Calculations on FrIrCl6 (francium iridium chloride) (R-3m) with r²SCAN yield a Curie point temperature of 161 K, a mean-field critical temperature of 208 K, a Weiss temperature of 208 K and a bandwidth of spin-wave excitations of 75 meV.